Simulation summary

Formula	Symmetry	System	Functional	Remark	Result
CaCu4Zn	F-43m	-	r2SCAN	-	average volume of calcium atoms by Bader partitioning 12.1 Å^3; average volume of copper atoms by Bader partitioning 14.7 Å^3; average volume of zinc atoms by Bader partitioning 16.7 Å^3
K6In2NHS5	P1	-	derived from HSE06, and from the study of self-trapping (r²SCAN+rVV10, with the carrier's self-interaction removed), with any spin-orbit correction	-	calculated conduction band minimum relative to the small hole polaron level, with any spin-orbit correction to Eg 1.92 eV
Cs3(HPO4)(H2PO4)	Cm	-	r²SCAN shifted to the HSE06 gap	-	refractive index along the b axis at 589 nm 1.57; refractive index n at 40° from [100] (λ = 589 nm) 1.57; 589 nm refractive index for polarization 21° off the c-axis 1.60
Cs2RbNiBr6	P-3m1	-	r²SCAN+U+rVV10	-	mean Bader effective charge QB of Cs 0.85 e; mean Bader effective charge QB of Rb 0.84 e; mean Bader effective charge QB of Ni 1.00 e; mean Bader effective charge QB of Br -0.59 e
NiS6F2	C2/m	-	r²SCAN+rVV10	-	largest sphere-integrated spin magnetisation 1.63 μ_B
AlB4P3As2	R3m	Ge substituting for P (site 1 of 3), 1 in 12	LDA	doubtful	total spin moment per cell 0.000 μ_B; maximum spin magnetic moment on a single atom 0.000 μ_B
monolayer ZrSe2 on NiAl(110)	-	-	r²SCAN+rVV10 with HSE06 band edges	this method failed a lab check: a barrier's change between two contacts, against spectra	electron barrier height 0.267 eV; hole barrier height 0.776 eV
MgPt2In	Fm-3m	-	SCAN	doubtful: it includes the strain energy of another functional's geometry	formation energy from the elements -0.8 eV/atom